{"compound": "MgZr4InC2", "space_group": "P-6m2", "system": "substitutional Sn on the In site, 1 in 4", "method": "HSE06 hybrid DFT", "substitution energy [eV]": -0.5}